Simulation summary

At the DFT-PBEsol level, Sc2Mn3Co (space group P63/mmc) shows a computed E_gap of 0.00 eV. At the DFT-HSE06 level, indium sulfide (In2S3) (space group I4_1md) shows a computed E_gap of 2.88 eV. In experiments on In2S3 (I41/amd), the band gap is 1.96 eV. According to DFT-r2SCAN, CaAg5 intermetallic (space group F-43m) has a computed E_gap of 0.00 eV. At the revM06 level, BaSr3SbBr5 (space group Imm2) shows a computed E_gap of 3.18 eV.